With DFT (PBEsol), we obtain for ScTaC2 (R-3m) a bulk modulus of 248 GPa.
Calculations on I-42m Cu2HgSiTe4(103) on R-3m Ba3Nb2O8(01-15) with r2SCAN+rVV10 with HSE06 band edges yield a barrier height for holes going from the film to the substrate of 3.00 eV and a barrier height for electrons going from the substrate to the film of -2.50 eV.
Calculations on Ba3Ag2Sn7 (Cmmm) with r2SCAN meta-GGA yield a (ρλ)_max (worst transport axis) of 56.5 ×10⁻¹⁶ Ω m².
Calculations on BaLu2O4 (Pnma) with r2SCAN meta-GGA yield a formation energy of -3.56 eV/atom.